According to r2SCAN, trigonal KIrAu3C6N6 in P312, trigonal has a cell volume V of 309.2 Å³ and a number of formula units Z of 1.